[r2SCAN] Mg2CrV3S8 (magnesium chromium vanadium sulfide) (R-3m): electron DOS mass mde = 3.6 m0, CB effective density of states at room temperature = 1.7e+20 cm⁻³, energy offset of the next same-spin conduction band = 0.00 eV, energy of the opposite-spin conduction band minimum above the CBM = 0.60 eV, effective mass of holes = 3.1 m0, m*_DOS,h = 5.2 m0
[r2SCAN] ordered Hf0.5Ti0.5CoBi (Pm): electron DOS mass mde = 3.8 m0, CB effective density of states at room temperature = 1.9e+20 cm⁻³, energy difference between the first and second conduction bands = 0.00 eV, effective mass of holes = 0.90 m0, m*_DOS,h = 2.5 m0, NV (300 K) = 1e+20 cm⁻³
[r²SCAN+rVV10] Rb3UPu2Se6 (rubidium uranium plutonium selenide) (C2/m): electron DOS mass mde = 6.9 m0, CB effective density of states at room temperature = 4.5e+20 cm⁻³, energy offset of the next same-spin conduction band = 0.04 eV, energy of the opposite-spin conduction band minimum above the CBM = 0.90 eV, effective mass of holes = 4.9 m0, m*_DOS,h = 7.8 m0
[r²SCAN+rVV10] NaAcSe2 (sodium actinium selenide) (R-3m): electron DOS mass mde = 1.3 m0, CB effective density of states at room temperature = 3.6e+19 cm⁻³, energy difference between the first and second conduction bands = 2.04 eV, effective mass of holes = 1.4 m0, m*_DOS,h = 4.1 m0, NV (300 K) = 2e+20 cm⁻³
[r²SCAN+U] RaMn(SO4)2 (C2/m): electron DOS mass mde = 0.52 m0, CB effective density of states at room temperature = 9.4e+18 cm⁻³, energy offset of the next same-spin conduction band = 0.63 eV, effective mass of holes = 6.9 m0, m*_DOS,h = 7.9 m0, NV (300 K) = 5.6e+20 cm⁻³
[r²SCAN+rVV10] KBiGeS4 (P21/c): electron DOS mass mde = 0.90 m0, CB effective density of states at room temperature = 2.1e+19 cm⁻³, energy difference between the first and second conduction bands = 0.00 eV, effective mass of holes = 2.3 m0, m*_DOS,h = 5.6 m0, NV (300 K) = 3.3e+20 cm⁻³
[r²SCAN+rVV10] C10H12ClN3O3S (Cc): electron DOS mass mde = 8.9 m0, CB effective density of states at room temperature = 6.6e+20 cm⁻³, energy difference between the first and second conduction bands = 0.00 eV, effective mass of holes = 5.5 m0, m*_DOS,h = 5.3 m0, NV (300 K) = 3.1e+20 cm⁻³
[r²SCAN+rVV10] C8H6CrO3 (P21/c): electron DOS mass mde = 10 m0, CB effective density of states at room temperature = 8.4e+20 cm⁻³, energy difference between the first and second conduction bands = 0.00 eV, effective mass of holes = 29 m0, m*_DOS,h = 16 m0, NV (300 K) = 1.6e+21 cm⁻³
[r²SCAN+rVV10] C5H11KO8S (P21): electron DOS mass mde = 1.1 m0, CB effective density of states at room temperature = 3.1e+19 cm⁻³, energy difference between the first and second conduction bands = 0.42 eV, effective mass of holes = 13 m0, m*_DOS,h = 11 m0, NV (300 K) = 9.1e+20 cm⁻³
[r²SCAN+rVV10] TlHgInCl2 (thallium mercury indium chloride) (P21/m): electron DOS mass mde = 1.7 m0, CB effective density of states at room temperature = 5.5e+19 cm⁻³, energy difference between the first and second conduction bands = 0.08 eV, effective mass of holes = 1.3 m0, m*_DOS,h = 1.8 m0, NV (300 K) = 6.3e+19 cm⁻³
[r²SCAN+rVV10] C10H8CoN8O2 (P-1): electron DOS mass mde = 3.6 m0, CB effective density of states at room temperature = 1.7e+20 cm⁻³, energy offset of the next same-spin conduction band = 0.04 eV, effective mass of holes = 5.2 m0, m*_DOS,h = 5.1 m0, NV (300 K) = 2.9e+20 cm⁻³
[r²SCAN+rVV10] Rb2LiNbSe4 (rubidium lithium niobium selenide) (Fddd): electron DOS mass mde = 2.1 m0, CB effective density of states at room temperature = 7.4e+19 cm⁻³, energy difference between the first and second conduction bands = 0.00 eV, effective mass of holes = 1.6 m0, m*_DOS,h = 3.0 m0, NV (300 K) = 1.3e+20 cm⁻³
[r²SCAN+rVV10] C13H16N4OS (P-1): electron DOS mass mde = 7.6 m0, CB effective density of states at room temperature = 5.3e+20 cm⁻³, energy difference between the first and second conduction bands = 0.12 eV, effective mass of holes = 39 m0, m*_DOS,h = 15 m0, NV (300 K) = 1.5e+21 cm⁻³
[r²SCAN+U] PdCrSbO6 (P42nm): electron DOS mass mde = 2.1 m0, CB effective density of states at room temperature = 7.6e+19 cm⁻³, energy offset of the next same-spin conduction band = 0.00 eV, effective mass of holes = 12 m0, m*_DOS,h = 14 m0, NV (300 K) = 1.4e+21 cm⁻³
[r²SCAN+rVV10] TaF5 (tantalum pentafluoride) (Pnma): electron DOS mass mde = 9.8 m0, CB effective density of states at room temperature = 7.7e+20 cm⁻³, energy difference between the first and second conduction bands = 0.00 eV, effective mass of holes = 10 m0, m*_DOS,h = 13 m0, NV (300 K) = 1.2e+21 cm⁻³
[r²SCAN+rVV10] CsSmSnS3 (P21/m): electron DOS mass mde = 0.92 m0, CB effective density of states at room temperature = 2.2e+19 cm⁻³, energy difference between the first and second conduction bands = 0.48 eV, effective mass of holes = 1.5 m0, m*_DOS,h = 4.5 m0, NV (300 K) = 2.4e+20 cm⁻³
[r²SCAN+rVV10] GdNpCl6 (gadolinium neptunium chloride) (C2): electron DOS mass mde = 33 m0, CB effective density of states at room temperature = 4.8e+21 cm⁻³, energy offset of the next same-spin conduction band = 0.05 eV, m*_DOS,h = 21 m0, NV (300 K) = 2.4e+21 cm⁻³, energy separation to the next valence band of the same spin = 0.11 eV
[r²SCAN+rVV10] C10H16Br2N2Ni (P-1): electron DOS mass mde = 18 m0, CB effective density of states at room temperature = 1.9e+21 cm⁻³, energy offset of the next same-spin conduction band = 0.22 eV, effective mass of holes = 7.7 m0, m*_DOS,h = 7.2 m0, NV (300 K) = 4.9e+20 cm⁻³
[r2SCAN] GaZrSbO6 (P42nm): electron DOS mass mde = 0.47 m0, CB effective density of states at room temperature = 8e+18 cm⁻³, energy difference between the first and second conduction bands = 0.02 eV, effective mass of holes = 1.8 m0, m*_DOS,h = 1.8 m0, NV (300 K) = 5.9e+19 cm⁻³
[r²SCAN+rVV10] Sr2ZnAsP (P21/m): electron DOS mass mde = 1.8 m0, CB effective density of states at room temperature = 6.3e+19 cm⁻³, energy difference between the first and second conduction bands = 0.00 eV, effective mass of holes = 0.27 m0, m*_DOS,h = 0.47 m0, NV (300 K) = 8e+18 cm⁻³
[r²SCAN+rVV10] CH7N7O4 (P-1): electron DOS mass mde = 7.7 m0, CB effective density of states at room temperature = 5.4e+20 cm⁻³, energy difference between the first and second conduction bands = 0.27 eV, effective mass of holes = 18 m0, m*_DOS,h = 14 m0, NV (300 K) = 1.4e+21 cm⁻³
[r2SCAN] La2MgSiO6 (R-3): electron DOS mass mde = 1.5 m0, CB effective density of states at room temperature = 4.5e+19 cm⁻³, energy difference between the first and second conduction bands = 0.00 eV, effective mass of holes = 2.0 m0, m*_DOS,h = 5.2 m0, NV (300 K) = 3e+20 cm⁻³
[r²SCAN+U] KGdNiO3 (potassium gadolinium nickel oxide) (Cmcm): electron DOS mass mde = 9.0 m0, CB effective density of states at room temperature = 6.8e+20 cm⁻³, energy offset of the next same-spin conduction band = 0.00 eV, effective mass of holes = 4.9 m0, m*_DOS,h = 10 m0, NV (300 K) = 8.5e+20 cm⁻³
[r²SCAN+U] TiTa2O6 (P42/mnm): electron DOS mass mde = 4.1 m0, CB effective density of states at room temperature = 2e+20 cm⁻³, energy offset of the next same-spin conduction band = 0.15 eV, effective mass of holes = 8.0 m0, m*_DOS,h = 12 m0, NV (300 K) = 1e+21 cm⁻³
[r²SCAN+rVV10] C34H28N4 (C2/m): electron DOS mass mde = 9.8 m0, CB effective density of states at room temperature = 7.7e+20 cm⁻³, energy difference between the first and second conduction bands = 0.81 eV, effective mass of holes = 24 m0, m*_DOS,h = 10 m0, NV (300 K) = 8.5e+20 cm⁻³
[r2SCAN] scheelite scandium vanadate: electron DOS mass mde = 6.5 m0, CB effective density of states at room temperature = 4.1e+20 cm⁻³, energy difference between the first and second conduction bands = 0.00 eV, effective mass of holes = 2.8 m0, m*_DOS,h = 7.3 m0, NV (300 K) = 4.9e+20 cm⁻³
[r²SCAN+rVV10] ordered Cs0.5Rb2.5Bi (P3m1): electron DOS mass mde = 0.12 m0, CB effective density of states at room temperature = 1e+18 cm⁻³, energy difference between the first and second conduction bands = 2.01 eV, effective mass of holes = 2.7 m0, m*_DOS,h = 6.0 m0, NV (300 K) = 3.7e+20 cm⁻³
[r²SCAN+rVV10] RbSrScCl6 (rubidium strontium scandium chloride) (P-31c): electron DOS mass mde = 31 m0, CB effective density of states at room temperature = 4.4e+21 cm⁻³, energy difference between the first and second conduction bands = 0.00 eV, effective mass of holes = 16 m0, m*_DOS,h = 26 m0, NV (300 K) = 3.4e+21 cm⁻³
[r2SCAN] Li3TbBi2S6 (C2/m): electron DOS mass mde = 1.0 m0, CB effective density of states at room temperature = 2.7e+19 cm⁻³, energy difference between the first and second conduction bands = 0.62 eV, effective mass of holes = 0.49 m0, m*_DOS,h = 0.67 m0, NV (300 K) = 1.4e+19 cm⁻³
[r²SCAN+U] Pb2NiPuO8 (lead nickel plutonium oxide) (Cmmm): electron DOS mass mde = 13 m0, CB effective density of states at room temperature = 1.2e+21 cm⁻³, energy offset of the next same-spin conduction band = 0.15 eV, effective mass of holes = 4.0 m0, m*_DOS,h = 4.3 m0, NV (300 K) = 2.2e+20 cm⁻³
[r²SCAN+rVV10] C15H13Cl3N3NdO (P-1): electron DOS mass mde = 7.4 m0, CB effective density of states at room temperature = 5.1e+20 cm⁻³, energy difference between the first and second conduction bands = 0.00 eV, effective mass of holes = 3.4 m0, m*_DOS,h = 3.6 m0, NV (300 K) = 1.7e+20 cm⁻³
[r²SCAN+U] Ca4MnO5 (I4/m): electron DOS mass mde = 1.7 m0, CB effective density of states at room temperature = 5.5e+19 cm⁻³, energy offset of the next same-spin conduction band = 0.00 eV, effective mass of holes = 49 m0, m*_DOS,h = 23 m0, NV (300 K) = 2.7e+21 cm⁻³